Simulation summary

We ran r²SCAN on SrBiVO5 (space group P-1) and found that its isochoric heat capacity (50 K) is 37.6 J/(mol K), its isochoric heat capacity (100 K) is 81.6 J/(mol K), its isochoric heat capacity (200 K) is 131.2 J/(mol K), its isochoric heat capacity (298 K) is 156.0 J/(mol K), its isochoric heat capacity (600 K) is 184.8 J/(mol K) and its isochoric heat capacity (1000 K) is 193.6 J/(mol K).

When Ca5Sr2Ba4 (space group Pbam) is calculated with r²SCAN, the energy above hull is 30 meV/atom, the cohesive energy is 2.00 eV/atom, the states at Fermi level is 0.84 per eV per atom, the unenhanced Sommerfeld coefficient is 21.9 mJ/(mol K²) and the density is 2.58 g/cm³.

We ran PBEsol+DMFT on the (10-11) surface of Co2Al3 (space group R-3m) (7.1 Å film) and found that its electronic heat capacity coefficient γ is 29.985 mJ/(mol K²).

When Ag3GeO4 (space group P-43n) is calculated with r²SCAN, the energy above hull is 21 meV/atom, the cohesive energy is 3.74 eV/atom, the states at Fermi level is 0.34 per eV per atom, the unenhanced Sommerfeld coefficient is 6.40 mJ/(mol K²) and the density is 6.98 g/cm³.

We ran PBEsol+DMFT on the (0001) surface of Ta2Nb5 (space group R-3m) (13.3 Å film) and found that its electronic heat capacity coefficient γ is 23.429 mJ/(mol K²).

When In4HgAs4Se (space group R3m) is calculated with r²SCAN+rVV10, the isochoric heat capacity (50 K) is 102 J/(mol K), the isochoric heat capacity (100 K) is 176 J/(mol K), the isochoric heat capacity (200 K) is 226 J/(mol K), the isochoric heat capacity (298 K) is 238 J/(mol K), the isochoric heat capacity (600 K) is 247 J/(mol K) and the isochoric heat capacity (1000 K) is 248 J/(mol K).

We ran r²SCAN+rVV10 on ordered WTe1.5Se0.5 (space group Pm) and found that its vibrational entropy (50 K) is 12.9 J/(mol K), its vibrational entropy (100 K) is 39.6 J/(mol K), its vibrational entropy (200 K) is 81.6 J/(mol K), its vibrational entropy (298 K) is 109.5 J/(mol K), its vibrational entropy (600 K) is 160.5 J/(mol K) and its vibrational entropy (1000 K) is 198.3 J/(mol K).

We ran r²SCAN on MnAu8Al2 (space group P-1) and found that its energy above hull is 25 meV/atom, its cohesive energy is 3.68 eV/atom, its states at Fermi level is 0.26 per eV per atom, its unenhanced Sommerfeld coefficient is 6.7 mJ/(mol K²), its density is 14.68 g/cm³ and its formation energy with spin-orbit coupling is -0.253 eV/atom.

We ran PET-OMAD-S (machine-learned potential) on SnSi2 (space group I-4m2) and found that its lowest optical phonon at the zone centre (negative if imaginary) is 60.75 cm⁻¹, its mean linear thermal expansion coefficient at 300 K is 3.774 10⁻⁶/K, its mean Grüneisen parameter at 300 K is 0.504, its heat capacity at constant pressure at 300 K is 65.52 J/(mol K) and its entropy at 298.15 K is 84.84 J/(mol K).

When ZrO2 (space group Pca21) is calculated with r²SCAN, quasi-harmonic to first order, at constant pressure, with the electrons' part, if any, the heat capacity at constant pressure at 300 K by r2SCAN is 57.3 J/(mol K). Measurements on ZrO2 (monoclinic, P21/c) find a heat capacity of 56.04 J/(mol K) (298 K).

We ran PBEsol+DMFT on Zr6OsNi (space group I4/mmm) and found that its electronic heat capacity coefficient γ is 21.648 mJ/(mol K²).

We ran harmonic phonons in HSE06 (as a correction to r²SCAN's) on Sn2Be2As3P (space group C2) and found that its vibrational entropy at 298 K by HSE06 is 214.4 J/(mol K), its harmonic heat capacity at 298 K by HSE06 is 170.4 J/(mol K), its ratio of the lowest phonon gap's upper edge to its lower (1 if there is no gap) by HSE06 is 1.19, its highest phonon at Γ without the LO shift by HSE06 is 557 cm⁻¹, its most imaginary phonon (negative, or 0 if there is none) by HSE06 is 0 cm⁻¹ and its lowest optical phonon at Γ (negative if imaginary) by HSE06 is 89 cm⁻¹.